Calculated properties

We ran r2SCAN on Li2MgCdSb2 (I-42d) and found that its DOS effective mass of electrons mde is 0.60 m0, its effective electron mass mn* in the direction of lowest mass is 0.33 m0, its effective electron mass mn* in the direction of largest mass is 0.37 m0, its splitting between the lowest and next conduction bands at the conduction band minimum is 0.12 eV, its valence-band DOS effective mass is 1.08 m0 and its effective hole mass mh* along the direction of smallest mass is 0.40 m0.